* CdW/HfSiO4 interface: r2SCAN (remark: a learned potential made the glass; this method failed a lab check: effective work function on HfO₂) eWF 3.98 eV
* crystalline Nb3MoN4/ZrO2 interface, with 7 interfacial O atoms per nm²: r2SCAN (remark: a learned potential made the glass; this method failed its lab check) eWF 5.020 eV
* crystalline Zr3TaC4/ZrO2 interface, with 2 interfacial O atoms per nm²: r2SCAN (remark: a learned potential made the glass; this method failed its lab check) eWF 4.713 eV
* crystalline NbN/Al2O3 interface: r2SCAN (remark: a learned potential made the glass; this method failed its lab check) eWF 3.476 eV
* Pt3Re/Al2O3 interface: r2SCAN (remark: a learned potential made the glass; this method failed a lab check: effective work function on HfO₂) eWF 5.257 eV
* Ru3Ti on amorphous ZrO2: r2SCAN (remark: a learned potential made the glass; this method failed a lab check: effective work function on HfO₂) eWF 4.277 eV
* crystalline Ag3Ti/HfO2 interface: r2SCAN (remark: a learned potential made the glass; this method failed its lab check) eWF 3.786 eV